Simulation summary

r2SCAN+rVV10 predicts that Ba2HfS4 (I4/mmm) has a CBM effective mass of 0.28 m₀. r2SCAN+rVV10 gives trigonal PrCaKCl$_6$ (P$\bar{3}$1c) a CBM effective mass of 3.90 m₀. r2SCAN gives monoclinic Ra$_2$PuO$_{10}$P$_2$ (C2/m) a CBM effective mass of 7.80 m₀. PBEsol predicts that As4SiS8 (F-43m) (at 4.5 GPa) has a CBM effective mass of 0.31 m₀. r2SCAN predicts that rhombohedral ordered Sr$_{3.5}$Ca$_{0.5}$RhO$_6$ (R32) has a CBM effective mass of 6.10 m₀. r2SCAN predicts that InAl2Ga2PAs4 (Cm) has a CBM effective mass of 0.10 m₀. r2SCAN+U predicts that Rb4CuCo2O7 (P-1) has a CBM effective mass of 39.00 m₀. GLLB-SC gives trigonal ordered BaAl$_{0.5}$Ga$_{0.5}$SnH (P3m1) ([0001] axis strained uniaxially by +2.25%) a CBM effective mass of 0.06 m₀. optB88-vdW gives rhombohedral InAg$_2$NaCl$_6$ (R3) a CBM effective mass of 0.38 m₀. r2SCAN+rVV10 predicts that triclinic C$_9$H$_{19}$NO$_7$ (P1) has a CBM effective mass of 14.00 m₀. r2SCAN+rVV10 predicts that monoclinic C$_{19}$H$_{18}$FNO (P2$_1$) has a CBM effective mass of 21.00 m₀. r2SCAN+U gives CrVO3 (R-3) a CBM effective mass of 6.90 m₀. vdW-DF3-opt2 predicts that monoclinic Sb$_2$Ti$_4$O$_{11}$ (C2/m) has a CBM effective mass of 1.59 m₀. r2SCAN+rVV10 predicts that triclinic C$_{14}$H$_{18}$CoN$_{12}$O$_8$ (P$\bar{1}$) has a CBM effective mass of 20.00 m₀. r2SCAN gives trigonal ZnAgYF$_6$ (P$\bar{3}$1c) a CBM effective mass of 0.56 m₀. r2SCAN gives ilmenite-type zinc metatitanate (remark: doubtful) a CBM effective mass of 3.21 m₀. PBEsol gives trigonal Zn$_2$PbSeTe$_2$ (P3m1) a CBM effective mass of 0.40 m₀. LDA predicts that MgAs2O6 (P-31m) has a CBM effective mass of 0.37 m₀. MS0 predicts that hexagonal GaBNAs (P$\bar{6}$m2) has a CBM effective mass of 0.12 m₀. r2SCAN predicts that monoclinic ordered Ba$_{0.5}$Sr$_{0.5}$Ag$_2$S$_2$ (C2/m) has a CBM effective mass of 0.20 m₀. PBEsol predicts that tetragonal CuRbC$_2$ (P4$_2$/mmc) has a CBM effective mass of 0.42 m₀. r2SCAN+rVV10 gives C16H16ClNO3 (P21) a CBM effective mass of 9.60 m₀. r2SCAN predicts that SrMgZn2O4 (I-42m) has a CBM effective mass of 0.29 m₀. HSE06 predicts that monoclinic P$_2$Te$_2$O$_7$ (C2/m) has a CBM effective mass of 0.90 m₀. r2SCAN gives rhombohedral AlCdScO$_4$ (R3m) a CBM effective mass of 0.50 m₀. r2SCAN+U gives trigonal V$_2$Sc$_4$O$_9$ (P$\bar{3}$c1) a CBM effective mass of 6.50 m₀. LDA gives rhombohedral Y$_3$Ga$_2$N$_5$ (R3m) a CBM effective mass of 0.17 m₀. r2SCAN+rVV10 gives monoclinic CH$_6$BeBr$_3$P (Pc) a CBM effective mass of 0.79 m₀. r2SCAN+rVV10 predicts that monoclinic TmPm$_2$Tl$_3$Se$_6$ (C2/m) has a CBM effective mass of 0.83 m₀. r2SCAN+rVV10 gives monoclinic ThCeSr$_2$P$_4$ (P2/m) a CBM effective mass of 18.00 m₀. r2SCAN gives orthorhombic ZnEuLaRaO$_5$ (Fmmm) a CBM effective mass of 16.00 m₀. r2SCAN+D4 predicts that Na3BaCa2P2Sb (Amm2) has a CBM effective mass of 0.49 m₀.